Calculated properties

titanite-type CaGe2O5 (C2/c) was studied in r²SCANh, where its M_tot per f.u. equals 0.00 Bohr magnetons.
Ca₂MnGe₂O₇ (P4̄2₁m) was studied in r²SCAN, where its net magnetic moment equals 0.00 μB per formula unit.
MnTa₂O₆ (manganese tantalate) (C2/m) was studied in r²SCAN (remark: other calculations of this phase find no net moment), where its total moment μ_tot equals 5.00 μB per formula unit.
Within r²SCAN+U, NiGeO₃ (R3c) is found to have a total magnetic moment of 0.00 μB/formula unit.
the Rh-Ir-In-Ga compound RhIr₂In₄Ga (P4̄n2) was studied in PBEsol, where its M_tot per f.u. equals 0.00 Bohr magnetons.
the Pt-Fe compound Pt₃Fe (P4/mmm) was studied in r²SCAN, where its total moment μ_tot equals 0.00 μB per formula unit.
Within r²SCAN+U+rVV10, SnO₂ (tin dioxide) (P3̄1m) is found to have a net magnetic moment of 0.00 μB/formula unit.
Na2HfO3 (C2/m) was studied in PBE, where its M_tot per f.u. equals 0.00 Bohr magnetons.